Calculated properties

compound; symmetry; theory; result
Ba3MgTe2S3; P63/mcm, #193; r2SCAN+rVV10; cell volume (Z = 2) 537.1 Å³
Cs2KOI; P4/mmm; DFT-PBEsol; unit cell volume (Z = 1) 180.9 Å³
ScFeCo4; F-43m, #216; DFT-r2SCAN; "volume of the unit cell 303.4 Å³; number of formula units Z 4"
KScGeS4; P21, #4; r2SCAN+rVV10; "volume of the conventional unit cell (14 atoms) 327.3 Å³; volume per atom 23.38 Å³"
Pt5SiBi; P4/mmm, #123; DFT-r2SCAN; "conventional cell volume 117.3 Å³; number of atoms in the cell 7"
PaHIBr; R3m, #160; r2SCAN+rVV10; "volume of the conventional unit cell (hexagonal axes) 303.4 Å³; number of formula units Z 3; volume per atom 25.28 Å³"
MgIn2Te4; Ama2, #40; DFT-PBEsol; "unit-cell volume 969.0 Å³; number of atoms in the cell 28; volume per atom 34.61 Å³"
cubic SrSnO3; Pm-3m; r2SCAN+D3(BJ); cell volume V (Z = 1) 66.55 Å³